With r2SCAN, we obtain for WFe4Pd (F-43m) a cell volume per atom of 13 A^3/atom. Calculations on Ag7RhF12 (No. 148) with r2SCAN yield a Bader volume averaged over Ag sites of 18.0 Å³, a Bader volume averaged over Rh sites of 11.3 Å³ and a Bader volume averaged over F sites of 13.4 Å³. With r2SCAN, we obtain for Pr2O2S (No. 164) a Vzz(O) of -1.25 ×10²¹ V/m², an asymmetry parameter of the electric field gradient at O of 0.00, a size of the O NMR quadrupolar coupling CQ of 0.772 MHz, a highest NQR transition frequency for O of 0.232 MHz, a Vzz(S) of 1.00 ×10²¹ V/m² and an asymmetry parameter of the electric field gradient at S of 0.00. Calculations on antigorite m = 17 (Mg48Si34O85(OH)62) with LDA yield a bulk elastic modulus of 76 GPa. With r2SCAN+rVV10, we obtain for K2RuCl6 (No. 12) a hole effective mass along b of 1.9 m₀. Calculations on the (0 1 0) surface of ordered Hg0.25Zn0.75Te (No. 31) (HgZnTe termination above Te, from the bulk band edges) with r2SCAN+rVV10 yield a surface electron affinity of 4.1 eV. Calculations on Hf2Zr2Al3 (No. 191) with N12-SX yield a DOS near EF (about ±0.2 eV) of 0.295 states/eV per atom. With r2SCAN+SOC, we obtain for neutral V_Cu (5-fold site) in MgLa2Cu3Zn4 (No. 115) (30-atom cell, from the pure elements) (remark: doubtful: it includes the strain energy of another functional's geometry) a formation energy of 0.6 eV. Calculations on C12H10CuN4O11 (No. 2) with r2SCAN+rVV10 yield a formation energy from the elements of -0.4 eV/atom. With r2SCAN, we obtain for Zr3Ir2Sn3 (P-62m) a C11 of 217 GPa, a C12 of 95.8 GPa, a C13 of 118 GPa, a C33 of 154 GPa and a C44 of 73.5 GPa. With r2SCAN, we obtain for CrIr3Ru2 (No. 38) (-1% uniaxial strain along [010]) a calculated band gap of 0.0 eV. Calculations on Dy_Nd in LiTlNd2Mo4O16 (No. 15) (in the growth that favours it most) with r2SCAN with HSE06 band edges yield a defect formation energy at the valence band maximum (q = 0) of 0.17 eV. With r2SCAN, we obtain for Ca2LaAu6 (No. 191) a formation energy from the elements of -0.8 eV/atom. Calculations on MnV5(PO4)6 (No. 1) with HSE06 yield a calculated minimum vertical gap between the valence and conduction bands of 0.82 eV. With r2SCAN, we obtain for MgNiIr (Imma) an intraband plasma frequency of 4.24 eV, an rms electron group velocity at EF of 3.82 ×10⁵ m/s, a ρ0λ product of 11.9 ×10⁻¹⁶ Ω m², a minimum plasma energy ħω_p of 3.63 eV, a largest principal plasma frequency of 5.11 eV and a product of resistivity and electron mean free path along the most favourable axis of 9.13 ×10⁻¹⁶ Ω m². With r2SCAN, we obtain for V2CrSi6 (C222) a magnetic moment on the vanadium atom of 0.42 μ_B and a magnetic moment on the chromium atom of 1.09 μ_B.